DFT results

Formula	Space group	Case	Functional	Remark	Result	measured
ordered Cd0.75Zn0.25Te	Amm2, orthorhombic	-	DFT-r2SCAN	-	computed smallest direct gap 1.166 eV	-
intermetallic WGa8	I4/mmm, tetragonal	-	MACE-MPA-0 (machine-learned potential)	-	volume 17 Å³/atom	-
C7H5N	C2/c, monoclinic	-	r²SCAN+rVV10	-	electron density of states mass 5.4 m_e; effective density of conduction states at 300 K 3.1e+20 per cm³; distance to the next conduction band 0.26 eV; hole mass 2.7 m_e; hole density of states mass 4.0 m_e; effective density of valence states at 300 K 2e+20 per cm³	-
K2GdF5	Pnma	-	DFT-r2SCAN	-	elastic constant (C11) 58.7 GPa; elastic constant (C12) 26.3 GPa; elastic constant (C13) 19.7 GPa; elastic constant (C22) 94.7 GPa; elastic constant (C23) 33.3 GPa; elastic constant (C33) 58.9 GPa	-
CsNaHfO3	Cmcm	at 300 K	DFT-r2SCAN	-	cubic forces at classical thermal displacements percent of harmonic 18; four phonon percent of heat carrying phonons scattering 13; tunnelling percent of conductivity 4	-
Ni7Mg	Fm-3m	+1% biaxial strain in the (001) plane, other dimensions held	PBEsol+DMFT	-	largest lasting moment of a d shell in the paramagnet 0.277 μB; largest instantaneous moment of a d shell 1.031 μB; mass enhancement of the quasiparticles 2.200	-
Ca7Ge3N2	Cmmm, orthorhombic	-	DFT-r2SCAN	-	wavelength (dip in reflectance) 610 nm; reflectance (dip in reflectance) 35 %	-
intermetallic TiCoBeGa	F-43m, cubic	-	DFT-r2SCAN	-	electrons per atom (filled shells, Ga 4p) 2.4; band centre from the valence band top (filled shells, Ga 4p) -3.64 eV	-
Ga1.792Al0.208O3	C2/m	random alloy	DFT-HSE06	-	computed band gap 4.4 eV	-
potassium lithium cadmium oxide KLiCdO2	C2/m, monoclinic	-	mBJ	-	computed band gap 3.1 eV	-
ordered Sn0.25Ge0.75	P-4m2, tetragonal	(001) in-plane biaxial strain of +1%	DFT-r2SCAN	-	strain normal to the (001) plane -0.819 %	-
barium magnesium beryllium fluoride BaMgBe2F8	C2/m, monoclinic	-	r²SCAN with spin–orbit coupling	-	valence spin splitting 0.00 meV; valence spin splitting coefficient α 0.00 eV Å; conduction spin splitting 0.00 meV; conduction spin splitting coefficient α 0.00 eV Å	-
intermetallic BaIr2In9	P6/mmm, hexagonal	-	PBEsol with spin–orbit coupling	-	plasma energy 2.5 eV; root mean square Fermi speed 0.61 ×10⁶ m/s; coupling weighted logarithmic mean phonon energy 7.4 meV; coupling weighted root mean square phonon energy 10 meV; lambda times mean square phonon energy 22 meV²; phonon energy below which half of lambda lies 7.8 meV	-
sodium tantalum telluride Na3TaTe4	R3m, rhombohedral	-	DFT-HSE06	-	computed band gap 1.5 eV	-
Ag2Al2Te3S	C2, monoclinic	-	a search for surface states (r²SCAN+rVV10)	may differ on a face or cut of like energy	computed reach of empty surface states into the gap 0.00 eV; computed reach of filled surface states into the gap 0.00 eV; computed part of the gap that surface states fill 0.00 eV	-
Rb2Hg2SnTe4	C2/m	interstitial H	DFT-HSE06	further charges may be stable	transition level above valence band (+1/-1) 0.71 eV; transition level below conduction band (+1/-1) 0.03 eV	-
copper cadmium aluminum selenide CuCdAlSe3	Cm, monoclinic	-	MS2	-	volume 24 Å³/atom	-
MgBeSi2P4	I-4, tetragonal	p-type carriers	HSE06 with spin–orbit coupling	-	Seebeck coefficient at 900 K (doping 1e+18 per cm³) 759 μV/K; Seebeck coefficient at 900 K (doping 1e+19 per cm³) 560 μV/K; Seebeck coefficient at 900 K (doping 1e+20 per cm³) 364 μV/K; Seebeck coefficient at 900 K (doping 1e+21 per cm³) 180 μV/K	-
beta-MgMoO4	C2/m, monoclinic	substitutional N impurity at the O site (N_O), lattice site 4i, frac. coords [0.14, 0, 0.04]	r²SCAN with HSE06 band edges	-	emission width at 300 K (electron capture at charge 0) 0.68 eV	-
θ-Al2O3	C2/m, monoclinic	interstitial Ge diffusion, q = +4	DFT-HSE06	In r2SCAN a form with the displaced host atom further from the guest, or the host further rearranged, lies up to 0.2 eV below the lowest compact form	migration barrier (along [0 1 0]) 1.59 eV	-
Pd21Ge8	I41/a	-	DFT-r2SCAN	-	highest phonon frequency 245 cm-1; mean phonon frequency 139 cm-1; Debye temperature of the mean phonon frequency 267 K; widest phonon gap 0 cm-1; zero point energy 25.8 meV/atom; isochoric specific heat at 298 K 0.246 J/(g K)	-
Y4Te2SeS	P2/m, monoclinic	-	r²SCAN+rVV10	-	plasma frequency 2.51 eV; rms Fermi velocity 4.49 ×10⁵ m/s; resistivity times mean free path 38.1 ×10⁻¹⁶ Ω m²; lowest plasma frequency 1.49 eV; highest plasma frequency 2.92 eV; resistivity times mean free path along best axis 29.3 ×10⁻¹⁶ Ω m²	-
monoclinic double perovskite Sr2YbNbO6	-	-	DFT-r2SCAN	in its own antiferromagnetic order	magnetic moment 0.0 μB/atom	-
intermetallic RhSn2	Cmce, orthorhombic	uniaxial strain ∥ [100]: +2%, transverse dimensions constant	PBEsol+DMFT	-	computed band gap 0.0 eV	unstrained RhSn2 (C16, I4/mcm): band gap 0 eV (a metal, no gap)